Computed values

At the r²SCAN level, Sb3SiZr2 (P-4m2, tetragonal) shows a volume of 22.2 Å³ per atom.
At the r²SCAN+U level, CsF6MoNa2 (P21/c, monoclinic) shows an effective density of valence states at 300 K of 1.4e+21 per cm³ and a distance to the next valence band of its spin of 0.00 eV.
According to r²SCAN, Ho2PbPd2 (P4/mbm, tetragonal) has an absorption of a small sphere in water (400 to 700 nm) of 16 μm²/μm³ and an absorption of a small sphere in water (700 to 1350 nm) of 5.9 μm²/μm³.
According to r²SCAN, AuFe (P4/mmm, tetragonal) has a reflectance (450 nm) of 46 %, a reflectance (550 nm) of 54 %, a reflectance (633 nm) of 68 % and a reflectance (650 nm) of 69 %.
According to r²SCAN+rVV10, Ru(10-11) on top of AsS2(100) has a shortest distance across of 2.26 Å and an interface dipole of 0.34 eV.
At the PET-MAD-S 1.6 (machine-learned potential) level, Al2Se5 (I4/m) (-1% biaxial strain in the (001) plane) shows a volume of 24.9 Å³ per atom.
At the r²SCAN with spin–orbit coupling level, Ca2LiN3Si (P21/c, monoclinic) shows a valence spin splitting of 0.00 meV, a valence spin splitting coefficient α of 0.00 eV Å, a conduction spin splitting of 0.00 meV and a conduction spin splitting coefficient α of 0.00 eV Å.
At the r²SCAN level, Ti incorporated on the Hf sublattice (Ti_Hf) in ordered Hf0.5Zr0.5O2 (Pc, monoclinic) (ordered alloy) shows a transition level above valence band (+1/0) of -0.06 eV, a transition level above valence band (0/-1) of 3.30 eV and a transition level above valence band (-1/-2) of 4.23 eV.
At the r²SCAN level, IrNbSn (F-43m, cubic) shows a bulk modulus of 187 GPa.
At the r²SCAN level, ZnSc26N27 (Fm-3m) shows a net moment of 0.00 μB per atom.
At the BEEF-vdW level, Ca3Fe2O12Si3 garnet shows a bulk modulus of 131 GPa. Experiment gives it a bulk modulus of 159 GPa (andradite (garnet), single crystal, single-crystal X-ray diffraction).
At the r²SCAN level, MnCo3 (P4/mmm) shows a shear modulus of 103 GPa, a Young's modulus of 259 GPa, a Poisson ratio of 0.25, a density of 8.30 g/cm³, a hydrostatic bulk modulus of 175 GPa and a universal anisotropy index of 1.1.